Computed values

[DFT (r2SCAN)] Ni-Ru-Al compound NiRu2Al3 (Cmmm, No. 65): reflectance (λ = 450 nm) = 47 %, reflectance (λ = 550 nm) = 44 %, reflectance (λ = 633 nm) = 50 %, reflectance (λ = 650 nm) = 51 %
[DFT (r2SCAN)] barium platinum silicide (BaPt2Si2) (C2/m, No. 12): reflectance (λ = 450 nm) = 39 %, reflectance (λ = 550 nm) = 43 %, reflectance (λ = 633 nm) = 44 %, reflectance (λ = 650 nm) = 45 %
[DFT (r2SCAN)] Ta-Ru-Zn compound Ta3Ru4Zn (P4/mmm, No. 123): reflectance (λ = 450 nm) = 57 %, reflectance (λ = 550 nm) = 53 %, reflectance (λ = 633 nm) = 54 %, reflectance (λ = 650 nm) = 55 %
[DFT (r2SCAN)] Ca-Y-Pd-Ag compound CaYPdAg (F-43m, No. 216): reflectance (λ = 450 nm) = 33 %, reflectance (λ = 550 nm) = 55 %, reflectance (λ = 633 nm) = 62 %, reflectance (λ = 650 nm) = 63 %
[DFT (r2SCAN)] calcium palladium gallium germanide (CaPdGa2Ge) (Imm2, No. 44): reflectance (λ = 450 nm) = 53 %, reflectance (λ = 550 nm) = 53 %, reflectance (λ = 633 nm) = 48 %, reflectance (λ = 650 nm) = 47 %
[DFT (r2SCAN)] Mn-Co compound Mn5Co (P4/mmm, No. 123): reflectance (λ = 450 nm) = 47 %, reflectance (λ = 550 nm) = 45 %, reflectance (λ = 633 nm) = 49 %, reflectance (λ = 650 nm) = 49 %
[DFT (r2SCAN)] Ni-Cu-Ga compound Ni4Cu3Ga2 (P-3m1, No. 164): reflectance (λ = 450 nm) = 48 %, reflectance (λ = 550 nm) = 56 %, reflectance (λ = 633 nm) = 60 %, reflectance (λ = 650 nm) = 61 %
[DFT (r2SCAN)] Ca-Nb-V-Ir compound CaNbVIr2 (I-4m2, No. 119): reflectance (λ = 450 nm) = 41 %, reflectance (λ = 550 nm) = 47 %, reflectance (λ = 633 nm) = 46 %, reflectance (λ = 650 nm) = 45 %
[DFT (r2SCAN)] Sc-Ru-Cu compound Sc2RuCu2 (I4/mmm, No. 139): reflectance (λ = 450 nm) = 42 %, reflectance (λ = 550 nm) = 50 %, reflectance (λ = 633 nm) = 49 %, reflectance (λ = 650 nm) = 49 %
[DFT (r2SCAN)] Cu3Au12In (P4/mmm): reflectance (λ = 450 nm) = 48 %, reflectance (λ = 550 nm) = 55 %, reflectance (λ = 633 nm) = 81 %, reflectance (λ = 650 nm) = 84 %
[DFT (r2SCAN)] Ca-La-Rh-Cu compound CaLaRhCu (Amm2, No. 38): reflectance (λ = 450 nm) = 51 %, reflectance (λ = 550 nm) = 50 %, reflectance (λ = 633 nm) = 50 %, reflectance (λ = 650 nm) = 51 %
[DFT (r2SCAN)] nickel platinum silicide (Ni3Pt4Si) (I4/mmm, No. 139): reflectance (λ = 450 nm) = 60 %, reflectance (λ = 550 nm) = 59 %, reflectance (λ = 633 nm) = 63 %, reflectance (λ = 650 nm) = 63 %
[DFT (r2SCAN)] W-Ir-Pt compound WIr2Pt4 (C2/m, No. 12): reflectance (λ = 450 nm) = 68 %, reflectance (λ = 550 nm) = 67 %, reflectance (λ = 633 nm) = 68 %, reflectance (λ = 650 nm) = 68 %
[DFT (r2SCAN)] SrCaLa2Co (P4/mmm): reflectance (λ = 450 nm) = 55 %, reflectance (λ = 550 nm) = 54 %, reflectance (λ = 633 nm) = 52 %, reflectance (λ = 650 nm) = 53 %
[DFT (r2SCAN)] Sc-Co-Ru compound Sc2Co3Ru (R-3m, No. 166): reflectance (λ = 450 nm) = 61 %, reflectance (λ = 550 nm) = 60 %, reflectance (λ = 633 nm) = 59 %, reflectance (λ = 650 nm) = 60 %
[DFT (r2SCAN)] Mg-Hf-Cu compound MgHfCu2 (Fm-3m, No. 225): reflectance (λ = 450 nm) = 42 %, reflectance (λ = 550 nm) = 38 %, reflectance (λ = 633 nm) = 50 %, reflectance (λ = 650 nm) = 54 %
[DFT (r2SCAN)] Y-Ni-Ru compound Y4Ni3Ru (P4/mmm, No. 123): reflectance (λ = 450 nm) = 43 %, reflectance (λ = 550 nm) = 45 %, reflectance (λ = 633 nm) = 51 %, reflectance (λ = 650 nm) = 52 %
[DFT (r2SCAN)] Nb-W-Mo compound NbWMo (Fmm2, No. 42): reflectance (λ = 450 nm) = 59 %, reflectance (λ = 550 nm) = 57 %, reflectance (λ = 633 nm) = 61 %, reflectance (λ = 650 nm) = 61 %
[DFT (r2SCAN)] Ta-Pt-In compound TaPt9In2 (P4/mmm, No. 123): reflectance (λ = 450 nm) = 61 %, reflectance (λ = 550 nm) = 65 %, reflectance (λ = 633 nm) = 61 %, reflectance (λ = 650 nm) = 60 %
[DFT (r2SCAN)] rammelsbergite (nickel diarsenide) (Pnnm, No. 58): reflectance (λ = 450 nm) = 59 %, reflectance (λ = 550 nm) = 59 %, reflectance (λ = 633 nm) = 56 %, reflectance (λ = 650 nm) = 57 %
[DFT (r2SCAN)] La-Mg-Ag compound LaMgAg4 (F-43m, No. 216): reflectance (λ = 450 nm) = 54 %, reflectance (λ = 550 nm) = 59 %, reflectance (λ = 633 nm) = 66 %, reflectance (λ = 650 nm) = 67 %
[DFT (r2SCAN)] Mg-Zn-Al compound Mg5Zn2Al (P63/mmc, No. 194): reflectance (λ = 450 nm) = 82 %, reflectance (λ = 550 nm) = 80 %, reflectance (λ = 633 nm) = 78 %, reflectance (λ = 650 nm) = 77 %
[DFT (r2SCAN)] Zn-In-Ga compound Zn6InGa2 (P4/mmm, No. 123): reflectance (λ = 450 nm) = 80 %, reflectance (λ = 550 nm) = 81 %, reflectance (λ = 633 nm) = 83 %, reflectance (λ = 650 nm) = 84 %
[DFT (r2SCAN)] Sr-Pd-In compound Sr3Pd2In9 (Immm, No. 71): reflectance (λ = 450 nm) = 58 %, reflectance (λ = 550 nm) = 58 %, reflectance (λ = 633 nm) = 61 %, reflectance (λ = 650 nm) = 62 %